formula & symmetry & system & functional & remark & result & lab value \\
\hline
Ga1 O6 Y3 & Cmc2_1, #36 & +2.4% uniaxial deformation along [100] & DFT (r2SCAN) & - & CBM effective mass 0.48 m_0 & - \\
Cs2UO4 & I4/mmm & - & DFT (r2SCAN) & - & E_hull 0.0 meV atom⁻¹; cohesive energy of the solid 5.44 eV atom⁻¹; ρ_calc 6.49 g/cm³; DFT+SOC formation energy -2.869 eV atom⁻¹ & density 6.57 g/cm³ (ceramic, 298 K, theoretical density from X-ray lattice parameters, hot-pressed sample, powder XRD), formation enthalpy -461 kcal/mol (298 K) \\
AuGaSe2 & P42/m & - & DFT-PBEsol & - & calculated electronic band gap 1.91 eV & - \\
Ge1 Os4 P3 Sr2 & Amm2, #38 & 9 GPa & N12 & - & density of states N(E) averaged over approximately E_F ± 0.2 eV 0.359 states/eV per atom & - \\
double perovskite Ba2CaTeO6 & - & - & DFT (r2SCAN) & - & Pugh ratio (K/G) 1.65; longitudinal acoustic velocity 5.95 km/s; transverse sound velocity 3.45 km/s; mean sound speed 3.83 km/s; Debye temperature (Θ_D) 463 K; minimum lattice thermal conductivity κ_min 1.2 W/m·K & - \\
O4 Ru1 Ti1 & I4_1/a, #88 & - & r²SCAN+U & - & largest altermagnetic splitting between spin-up and spin-down bands 0.46 eV; avg. altermagnetic splitting ΔE_avg 0.101 eV; energy of the lowest non-altermagnetic order relative to the lowest altermagnetic order 28.4 meV per magnetic atom & - \\
Se1 Sn1 Sr1 Te1 & Pmm2, #25 & - & r²SCAN+rVV10 & - & shear elastic modulus 18.3 GPa; Young's modulus (Y) 46.8 GPa; Poisson coefficient 0.28; ρ_calc 5.19 g/cm³; bulk modulus B 35.3 GPa; Ranganathan–Ostoja-Starzewski anisotropy index 2.8 & - \\
(C2H5N4)(NO3) & Cc, #9 & - & r²SCAN+rVV10 & - & calculated electronic band gap 4.00 eV & - \\
Mn1 S8 Ti4 & C2/m, #12 & - & DFT (r2SCAN) & - & free-carrier plasma frequency 1.94 eV; rms Fermi velocity ⟨v_F²⟩^(1/2) 2.82 ×10⁵ m/s; electrical resistivity times electron MFP 38.9 ×10⁻¹⁶ Ω m²; minimum plasma energy ħω_p 1.09 eV; maximum plasma frequency 2.38 eV; product of bulk resistivity and mean free path (ρ_0λ) along the optimal axis 26.9 ×10⁻¹⁶ Ω m² & - \\
B5 In1 Ir6 & C2/m, #12 & - & DFT (r2SCAN) & - & ρλ product along the least favorable axis 21.5 ×10⁻¹⁶ Ω m² & - \\
K1 Te8 V5 & C2/m, #12 & - & r²SCAN+rVV10 & - & magnitude of the V spin magnetic moment with spin-orbit coupling 2.07 μ_B; magnitude of the Te spin magnetic moment with spin-orbit coupling 0.14 μ_B; net spin moment with SOC 10.23 μB per formula unit & - \\
Al2 N3 Ti5 & R-3m, #166 & - & DFT (r2SCAN) & - & wavelength of the reflectance dip 560 nm; dip reflectivity R_dip 50 % & - \\
Al1 Ge1 Pd5(1 0 0) & P4/mmm, #123 & terminated by half a layer of Pd2Al, with Pd3Ge beneath & DFT (r2SCAN) & - & specific surface energy 1.51 J m⁻² & - \\
Ca1 La2 O6 Ti1 & P2_1/c, #14 & - & r²SCAN with spin–orbit coupling & - & hole-band spin splitting 0.00 meV; coefficient α of the SOC-induced valence-band spin splitting 0.00 eV Å; spin-splitting energy ΔE (CB) 0.00 meV; SOC-induced spin-splitting parameter α (conduction band) 0.00 eV Å & - \\
CaHfTeO6 & P312 & - & DFT (r2SCAN) & - & net spin moment 0.00 μ_B/atom & - \\
As4 Cd2 Ge1 & Pnma, #62 & T = 300 K & DFT (r2SCAN) & - & frequency at which the normalised accumulated lattice thermal conductivity for 100 nm crystallites reaches 50% 34 cm^-1; frequency at which the normalised accumulated lattice thermal conductivity for 100 nm crystallites reaches 90% 89 cm^-1 & - \\
Mo5 Nb1 & Cmmm, #65 & - & DFT (r2SCAN) & - & T_c (μ* = 0.10) 0.18 K; T_c (μ* = 0.16) 0.00 K & - \\
Hf2 Mg3 Ni2 & Cmmm, #65 & - & DFT (r2SCAN) & - & N(E_F) including spin-orbit coupling 0.41 per eV per atom; SOC-corrected cohesive energy 4.02 eV atom⁻¹ & - \\
Bi3O2S3 & I4/mmm & Cl on O's site & DD-RSH-CAM & further charges may be stable & trap level E_t − E_v (0/+1) 0.77 eV; trap depth E_c − E_t (0/+1) 0.00 eV & - \\
Cl7 Fe2 Na2 & P2_1, #4 & - & hybrid DFT (HSE06) & - & calculated electronic band gap 1.79 eV & - \\
Y3AlN & Cmcm & - & DFT (r2SCAN) & - & incompressibility 82 GPa & - \\
Ag2 Cu1 F6 Pd1 & P2_1/c, #14 & - & DFT (r2SCAN) & - & hole effective mass m_h* normal to the (001) plane 2.0 m_0; effective hole mass parallel to a 7.2 m_0; m*_h,b 8.0 m_0 & - \\
V5 W4 & P-3m1, #164 & - & DFT (r2SCAN) & - & volume per atom 14.3 Å3/atom & - \\
Br7 Na3 Th1 & Cm, #8 & - & r²SCAN+rVV10 & - & average net Bader charge per Na atom 0.88 e; average net Bader charge per Th atom 2.48 e; average net Bader charge per Br atom -0.73 e & - \\
GaN(0001) with a Pd2Si overlayer & - & - & DFT (r2SCAN) & - & interfacial energy per unit area (γ_int) 1.80 J m⁻² & - \\
Nb3AsTe3 & P63/m & (10-10) surface & DFT-PBEsol & - & workfunction 4.74 eV & - \\
F5 O1 Rb2 Tl1 V1 & I4mm, #107 & - & r²SCAN+U shifted to the HSE06 gap & - & direct absorption edge (α = 1 μm⁻¹) 5.30 eV; calculated energy difference ΔE (absorption onset minus band gap) 1.09 eV; direct absorption edge (α = 10 μm⁻¹) 6.69 eV; α at 589 nm (direct transitions only) 0.00 per μm; maximum theoretical PV efficiency for a 0.5-micrometer-thick absorber (direct absorption only) 0.0 % & - \\
Se7 Te1 Zn8 & F-43m, #216 & - & DD-r²SCANH with spin-orbit coupling & - & calculated electronic band gap 2.31 eV & - \\
carbon diselenide (CSe2) & P4_2/mnm, #136 & 2 GPa & vdW-DF3-opt1 & - & volume per atom 24.1 Å3/atom & - \\
amorphous HfSiO4 & - & Gd on Hf's site & hybrid DFT (HSE06) & this method failed its lab check; a learned potential made the glass & standard deviation of the thermodynamic transition level ε(0/-1) with respect to the VBM, over sites 0.29 eV & - \\
Fe3 Ni1 P8 & P2/m, #10 & - & DFT (r2SCAN) & metallic, and in good metals electrons carry most of the heat & Pugh ratio (K/G) 1.21; longitudinal acoustic velocity 8.44 km/s; transverse sound velocity 5.30 km/s; mean sound speed 5.83 km/s; Debye temperature (Θ_D) 741 K; minimum lattice thermal conductivity κ_min 1.9 W/m·K & - \\
Hf3PtCu2Zn3 & P-62m & - & DFT-PBEsol & - & density of states N(E) averaged over approximately E_F ± 0.2 eV 0.826 states/eV per atom & - \\